Simulation summary

CdMgS<sub>2</sub> (#156) by DFT (PBE) -> volume of the unit cell (4 atoms) 98.22 Å³, volume per atom 24.55 Å³
bct Sn (#139) by r2SCAN meta-GGA -> volume of the unit cell 54.21 Å³, number of atoms in the cell 2